{"compound": "Y3Co13Al2", "space_group": "Cmmm", "method": "r2SCAN", "magnetic moment per formula unit [μB]": 0.00}
{"compound": "FeGa2", "space_group": "Fmmm", "method": "r2SCAN", "net magnetic moment [μB per formula unit]": 0.00}
{"compound": "Eu2O(O2)2", "space_group": "P-3m1", "method": "PBE", "total magnetic moment [μB/formula unit]": 12.00}
{"compound": "orthorhombic perovskite SmScO3", "method": "r2SCAN", "remark": "4f moments left out", "total magnetic moment [μB per formula unit]": 0.00}